First-principles data

SrBe2N2 (I4/mcm), Eu on Sr's site
functional: r2SCAN with HSE06 band edges
no. of unpaired e⁻ (charge +1): 6
no. of unpaired e⁻ (charge 0): 7

PuIn2KBr6 (R3, No. 146)
functional: r2SCAN+U
calculated lowest direct bandgap: 1.78 eV
calculated band gap including spin-orbit coupling: 1.81 eV